At the v2-sregTM level, Ru1 W1 in Pm-3m, cubic (remark: doubtful; another spin order may be lower) shows a magnetic moment of 0.95 μB/formula unit.